GePt6Si2 (space group P-6, hexagonal) by r²SCAN => unit cell volume (Z = 1) 133.8 Å³, volume per atom 14.87 Å³
Cr3Pt (space group Pm-3n, cubic) by r²SCAN => unit cell volume 111.6 Å³, number of atoms in the cell 8
CuIrRhSn (space group F-43m, cubic) by r²SCAN => unit cell volume (16 atoms) 235.5 Å³, volume per atom 14.72 Å³
SrCa2GeI2 (space group Fddd) by r²SCAN+rVV10 => unit cell volume 3318 Å³, number of atoms in the cell 96
CsHgScSe3 (space group P2_1/m, monoclinic) by HSEsol => unit cell volume 355.2 Å³, number of atoms in the cell 12, volume per atom 29.60 Å³
nickel monosilicide (space group Pmmn, orthorhombic) by GGA-PBEsol => unit cell volume (Z = 2) 45.20 Å³
Co3Mg2Ni (space group Cmcm, orthorhombic) by r²SCAN => unit cell volume 315.1 Å³, number of formula units Z 4, volume per atom 13.13 Å³
Ba2SrCaCu (space group P4/mmm) by PET-OMat-S (machine-learned potential) => unit cell volume (Z = 1) 239.4 Å³, volume per atom 47.88 Å³
C18H16O6 (space group P-1) by r²SCAN+rVV10 => unit cell volume 363.2 Å³, number of formula units Z 1, volume per atom 9.080 Å³
BZO (space group P6_3/mmc, hexagonal) by GGA-PBE => unit cell volume 174.5 Å³, number of atoms in the cell 10, volume per atom 17.45 Å³
AsO13Pb4SbSn2 (space group C2, monoclinic) by r²SCAN => unit cell volume (Z = 4) 1149 Å³
Mg2OS (space group P4/mmm, tetragonal) by r²SCAN+rVV10 => unit cell volume (Z = 1) 54.65 Å³, volume per atom 13.66 Å³
Ba2CdSb2 (space group Cmc21) by B3LYP+SOC => unit cell volume (Z = 4) 808.7 Å³, volume per atom 40.43 Å³
AgTiZr (space group P4/nmm, tetragonal) by EAM (force field) => unit cell volume (6 atoms) 118.2 Å³
F4MgO4P2 (space group C2/c, monoclinic) by r²SCAN+rVV10 => unit cell volume (44 atoms) 525.4 Å³
O8SiSn6 (space group F-43m, cubic) by GGA-PBEsol => unit cell volume (60 atoms) 1087 Å³, volume per atom 18.11 Å³